Calculated properties

| compound | space group | system | functional | max. long-lived d moment (PM state) [μB] | largest instantaneous d-shell moment m_inst [μB] |
|---|---|---|---|---|---|
| Na2AuCoO4 | Cm | +1.5% (100) biaxial strain, out-of-plane dimension fixed | PBEsol+DMFT | 2.009 | 2.180 |